DFT results

Task: estimate the r2SCAN+U result for MgGe₄V₂O₁₂ in P1, no. 1.
Answer: B/G 2.40, longitudinal speed of sound 6.20 km s⁻¹, v_t 3.21 km s⁻¹, mean acoustic wave velocity 3.59 km s⁻¹, Debye temperature θ_D 467 K and minimal lattice thermal conductivity (k_min) 1.3 W/mK

Task: estimate the r2SCAN meta-GGA result for Pt₂Zn₃Ge₂ in P6₃/mmc, no. 194.
Answer: real permittivity ε′ at 633 nm -5.7 and imaginary part of the dielectric function at 633 nm 22

Task: estimate the r2SCAN meta-GGA result for the 119Sn Mössbauer spectrum of Sr3In9Sn2 in Immm.
Answer: Sn Mössbauer isomer shift with respect to CaSnO₃ or SnO₂ 2.57 mm/s, electric quadrupole splitting at the tin nucleus 0.82 mm/s, V_zz at the Sn nucleus -9.51 ×10²¹ V/m² and (V_xx − V_yy)/V_zz at the Sn site 0.46

Q: What does DD-RSH-CAM give for V on Si's site in Si2ON2 in Cmc21?
A: The ZPL (e⁻ capture at q = 0) is 4.30 eV, the E_rel (e⁻ capture at q = 0) is 1.02 eV, the mean energy of the phonons coupled to electron capture by a center of charge 0 is 121 meV, the Huang–Rhys factor S (lower bound, electron capture, q = 0) is 8.4, the classical ΔE_b for nonradiative electron capture at charge 0 is 2.64 eV and the E_em (radiative e⁻ capture, initial charge 0) is 3.28 eV.

Q: What does r2SCAN meta-GGA give for Co₂Ni₃Cu in P3̄m1, no. 164?
A: The V_zz at the Ni nucleus is 2.07 ×10²¹ V/m², the (V_xx − V_yy)/V_zz at the Ni site is 0.35, the Ni quadrupolar coupling magnitude is 8.10 MHz, the maximum nickel nuclear quadrupole resonance (NQR) frequency is 4.13 MHz, the V_zz at the Cu nucleus is 1.58 ×10²¹ V/m² and the (V_xx − V_yy)/V_zz at the Cu site is 0.00.

Task: estimate the HSE06 hybrid DFT result for Cu2NiF9 in C2.
Answer: calculated VBM–CBM gap 3.22 eV

Task: estimate the r2SCAN meta-GGA result for Pd₈Ge₂Sb in C2/m, no. 12.
Answer: heat of formation -0.45 eV/atom

Task: estimate the r2SCAN+U result for RbCoPuCl₆ in P312, no. 149.
Answer: shortest Co–Cl bond length 2.48 Å, shortest Pu–Cl bond length 2.73 Å and shortest Rb–Cl bond length 3.30 Å

Task: estimate the r2SCAN+SOC result for hole carriers in ZnIn₂Se₃S in P1, no. 1.
Answer: absolute Seebeck coefficient S(T = 600 K) at doping level N = 1e+18 cm⁻³ 625 μV K⁻¹, absolute Seebeck coefficient S(T = 600 K) at doping level N = 1e+19 cm⁻³ 429 μV K⁻¹, absolute Seebeck coefficient S(T = 600 K) at doping level N = 1e+20 cm⁻³ 249 μV K⁻¹ and absolute Seebeck coefficient S(T = 600 K) at doping level N = 1e+21 cm⁻³ 109 μV K⁻¹

Task: estimate the r2SCAN meta-GGA result for CuZnV₂O₇ in C2, no. 5 (temp. 300 K).
Answer: third- to second-order force ratio F_3/F_2 in percent at classical thermal displacements 16, percent 4-phonon contribution to τ⁻¹ of heat-carrying phonons 31 and 100 × κ_C/(κ_P + κ_C) 33

Q: What does r2SCAN with HSE06's shift give for amorphous Hf74Mg26 oxide (remark: a learned potential made the glass)?
A: The calculated optical band gap (Tauc) is 5.641 eV and the n (λ = 633 nm) is 2.017.

Task: estimate the r2SCAN meta-GGA result for Sr₂Pt₄CuAs₃ in P4̄m2, no. 115.
Answer: worst-axis ρ_0λ 26.7 ×10⁻¹⁶ Ω m²

Q: What does r2SCAN with the gap of HSE06, with independent particles give for SrBi₄Ta₂O₁₁Te in Pmc2₁, no. 26?
A: The extinction coefficient κ of the film at a wavelength of 248 nm is 1.48 and the film refractive index at 248 nm is 2.70.

Task: estimate the r2SCAN+rVV10 result for a film of Y₅Si₃(101̄0) [P6₃/mcm] on BaZrO₃(100) [Pm3̄m] (remark: this method failed a lab check: work of separation).
Answer: separation work 1.84 J m-2

Q: What does r2SCAN+rVV10 give for C₁₄H₁₂N₂O₄SZn in P1̄, no. 2?
A: The shortest H–C bond length is 1.08 Å, the shortest N–C bond length is 1.33 Å, the shortest C–C bond length is 1.36 Å, the shortest O–S bond length is 1.45 Å and the shortest Zn–O bond length is 1.92 Å.

Task: estimate the r2SCAN meta-GGA result for FePS in Pmn21.
Answer: worst-axis ρ_0λ 247 ×10⁻¹⁶ Ω m²